## Al2 La1 Zn10 in No. 69
r²SCAN results
shortest Zn–Zn distance: 2.53 Å
nearest-neighbour Zn–Al distance: 2.62 Å
nearest-neighbour La–Zn distance: 3.18 Å

## dhcp gadolinium
r²SCAN results
shortest Gd–Gd distance: 3.64 Å

## Mn1 Pd5 Pt6 in No. 71
r²SCAN results
nearest-neighbour Pd–Pt distance: 2.73 Å
nearest-neighbour Mn–Pd distance: 2.74 Å
shortest Pd–Pd distance: 2.75 Å
shortest Pt–Pt distance: 2.75 Å

## Ga1 P1 Ta4 in No. 124
r²SCAN results
nearest-neighbour Ta–P distance: 2.55 Å
shortest Ga–Ga distance: 2.56 Å

## BaIr2GaSn in P4/nmm
r²SCAN results
nearest-neighbour Ir–Ga distance: 2.56 Å
nearest-neighbour Ir–Sn distance: 2.65 Å
nearest-neighbour Ba–Ga distance: 3.46 Å

## ordered MgHf₀.₅Zr₀.₅ in No. 11
r²SCAN results
shortest Hf–Hf distance: 3.03 Å
nearest-neighbour Hf–Zr distance: 3.05 Å
shortest Mg–Mg distance: 3.19 Å

## RuOsSb4 in P2/m
r²SCAN results
nearest-neighbour Ru–Sb distance: 2.64 Å
nearest-neighbour Os–Sb distance: 2.65 Å

## La2 Ni4 P1 Si3 in No. 99
r²SCAN results
nearest-neighbour Ni–Si distance: 2.30 Å
nearest-neighbour Ni–P distance: 2.31 Å
nearest-neighbour La–Ni distance: 3.10 Å
nearest-neighbour La–Si distance: 3.14 Å

## Ag7 Sc1 in No. 225
r²SCAN results
shortest Ag–Ag distance: 2.93 Å
nearest-neighbour Sc–Ag distance: 2.93 Å

## Ag1 Ga4 La2 Pd3 in No. 115
r²SCAN results
nearest-neighbour Pd–Ga distance: 2.49 Å
nearest-neighbour Ag–Ga distance: 2.58 Å
nearest-neighbour La–Ga distance: 3.34 Å

## Zn3Sn in P-1
r²SCAN results
shortest Zn–Zn distance: 2.55 Å
nearest-neighbour Zn–Sn distance: 2.72 Å

## LiRh3Si2 in P-3m1
r²SCAN results
nearest-neighbour Rh–Si distance: 2.44 Å
nearest-neighbour Li–Rh distance: 2.53 Å

## In3 Zn11 in No. 71
r²SCAN results
shortest Zn–Zn distance: 2.55 Å
nearest-neighbour Zn–In distance: 2.96 Å

## Bi5 Ca2 Sr5 in No. 12
r2SCAN+rVV10 results
nearest-neighbour Ca–Bi distance: 3.12 Å
nearest-neighbour Sr–Bi distance: 3.32 Å

## C12H13NO3S in P21
r2SCAN+rVV10 results
nearest-neighbour H–N distance: 1.02 Å
nearest-neighbour C–H distance: 1.08 Å
nearest-neighbour C–O distance: 1.21 Å
shortest C–C distance: 1.39 Å
nearest-neighbour C–S distance: 1.77 Å

## Lu5 O12 Tc2 in No. 12
r²SCAN results
nearest-neighbour Tc–O distance: 1.93 Å
nearest-neighbour Lu–O distance: 2.15 Å